We ran r2SCAN+rVV10 on amorphous 50Al2O3-50Nb2O5 (mol%) (remark: a learned potential made the glass) and found that its vibrational entropy at 300 K is 2.01 k_B per atom and its zero-point energy is 80.6 meV/atom.

When ThCr2Si2 (space group I4/mmm) is calculated with r²SCAN, the energy above hull is 0.0 meV/atom, the cohesive energy is 5.02 eV/atom, the states at Fermi level is 0.33 per eV per atom, the unenhanced Sommerfeld coefficient is 3.85 mJ/(mol K²), the density is 7.25 g/cm³ and the formation energy with spin-orbit coupling is -0.575 eV/atom. Experimentally, it has a density of 7.53 g/cm³ (ThCr2Si2 type, X-ray density, X-ray diffraction).

We ran r²SCAN on tetragonal Sc2InSn3 (space group I4_1/amd) and found that its energy above hull is 0.0 meV/atom, its cohesive energy is 3.86 eV/atom, its states at Fermi level is 0.41 per eV per atom, its unenhanced Sommerfeld coefficient is 5.82 mJ/(mol K²), its density is 6.68 g/cm³ and its formation energy with spin-orbit coupling is -0.487 eV/atom.

We ran PBEsol+DMFT on monoclinic Co2Pt3Ni3 (space group Cm) and found that its electronic heat capacity coefficient γ is 136.08 mJ/(mol K²).

We ran r²SCAN on orthorhombic Co5B16 (space group Pmma) and found that its vibrational entropy (50 K) is 4 J/(mol K), its vibrational entropy (100 K) is 29 J/(mol K), its vibrational entropy (200 K) is 122 J/(mol K), its vibrational entropy (298 K) is 225 J/(mol K), its vibrational entropy (600 K) is 494 J/(mol K) and its vibrational entropy (1000 K) is 735 J/(mol K).

When monoclinic Zr4In5Ga2 (space group P2/m) is calculated with r²SCAN, the energy above hull is 61 meV/atom, the cohesive energy is 4.11 eV/atom, the states at Fermi level is 0.48 per eV per atom, the unenhanced Sommerfeld coefficient is 12.4 mJ/(mol K²) and the density is 7.73 g/cm³.

We ran r²SCAN on B20 FeGe and found that its specific heat at 300 K is 0.381 J/(g K) and its electrons part of heat capacity is 0.6 J/(mol K).

We ran PBEsol+DMFT on RhAl3 (space group P63/mmc) and found that its electronic heat capacity coefficient γ is 1.728 mJ/(mol K²).